V3Mn2 (space group P4/mmm) was studied in r²SCAN, where its Curie–Weiss temperature equals -6920 K.